Computed values

ScTaO4 (Cmc21); MACE-MPA-0 (machine-learned potential); unit cell volume (Z = 4): 312.8 Å³
In$_2$GaP$_2$Sb (Cm, no. 8); PET-OMat-S (machine-learned potential); unit cell volume (Z = 2): 328.4 Å³
BaKBiTe$_3$ (P2$_1$/m, no. 11); PET-MAD-S 1.6 (machine-learned potential); unit cell volume (Z = 2): 477.0 Å³
MgAu2SnS4 (P-42m); DFT-r2SCAN; unit cell volume: 187.6 Å³; number of formula units Z: 1; volume per atom: 23.45 Å³
WSTe (R3m); rev-vdW-DF2; unit cell volume (hexagonal axes): 193.6 Å³; number of formula units Z: 3
TiCoAs (P-62m, no. 189); DFT-r2SCAN; unit cell volume: 120.9 Å³; number of formula units Z: 3
ordered Cd$_{0.25}$Zn$_{0.75}$O (P3m1, no. 156); DFT-PBE; unit cell volume: 106.9 Å³; number of atoms in the cell: 8
MgH2 (Pmmm); DFT-r2SCAN; unit cell volume: 116.1 Å³; number of formula units Z: 3
SnSiC (I-4m2); vdW-DF2; unit cell volume (12 atoms): 223.7 Å³
Sr$_2$SbCl (R-3m, no. 166); DFT-r2SCAN; unit cell volume (hexagonal axes, 12 atoms): 418.1 Å³
ordered NbSe$_{0.25}$S$_{0.75}$ (P-6m2, no. 187); DFT-r2SCAN; unit cell volume: 130.0 Å³; number of atoms in the cell: 8
D023 HfAl$_3$; DFT-r2SCAN; unit cell volume (Z = 4): 269.8 Å³
YNiAu4 (F-43m); DFT-PBEsol; unit cell volume: 439.9 Å³; number of formula units Z: 4
Mg$_7$GeN$_6$ (Ibam, no. 72); DFT-PBE; unit cell volume: 675.2 Å³; number of atoms in the cell: 56
Sr3NiAu (C2/m); DFT-PBEsol; unit cell volume (20 atoms): 653.4 Å³
Cd$_2$Be$_4$Se$_3$Te$_3$ (P3m1, no. 156); DFT-HSE06; unit cell volume: 281.5 Å³; number of formula units Z: 1
ordered TaTe$_{1.5}$Se$_{0.5}$ (P-3m1, no. 164); r²SCAN+D3(BJ); unit cell volume: 313.0 Å³; number of atoms in the cell: 12; volume per atom: 26.08 Å³
YGaSi$_2$ (P4/mmm, no. 123); DFT-HSE06; unit cell volume (Z = 1): 72.76 Å³
NiInSn (Ima2); SG4; unit cell volume: 216.6 Å³; number of formula units Z: 4
BiMoSbSe5 (P1); r²SCAN+rVV10; unit cell volume (Z = 10): 2227 Å³; volume per atom: 27.84 Å³
AsOF (P-1, no. 2); r²SCAN+D3(BJ) (remark: doubtful); unit cell volume: 92.78 Å³; number of formula units Z: 2; volume per atom: 15.46 Å³
AgHg$_2$GaSe$_4$ (I-42m, no. 121); HSE06+D3; unit cell volume (Z = 2): 416.3 Å³
Sc$_3$AlIn$_2$N$_6$ (P31m, no. 157); DFT-r2SCAN; unit cell volume (Z = 1): 166.8 Å³
SiAs (I4mm, no. 107); DFT-PBEsol; unit cell volume (Z = 2): 72.29 Å³
Al$_9$Ga$_3$N$_2$ (P-3m1, no. 164); r²SCAN+D3(BJ); unit cell volume: 213.9 Å³; number of formula units Z: 1
LiGaTeS (Pna2$_1$, no. 33); r²SCAN+rVV10; unit cell volume (Z = 4): 386.9 Å³
CaNiZnSi$_2$ (I-4m2, no. 119); DFT-HSE06; unit cell volume (Z = 2): 162.9 Å³
La$_2$WMoN$_6$ (C2, no. 5); DFT-r2SCAN; unit cell volume: 659.2 Å³; number of formula units Z: 4
InGa$_3$Al$_2$N$_6$ (Pm, no. 6); DFT-PBEsol; unit cell volume: 140.3 Å³; number of formula units Z: 1
AuI (P-6m2); DFT-r2SCAN; unit cell volume (Z = 1): 80.40 Å³; volume per atom: 40.20 Å³
MgGaCl$_3$ (Pnma, no. 62); DFT-r2SCAN; unit cell volume (Z = 4): 489.4 Å³
Sn$_4$SSe$_2$Te (Pmm2, no. 25); DFT-HSE06; unit cell volume: 227.6 Å³; number of atoms in the cell: 8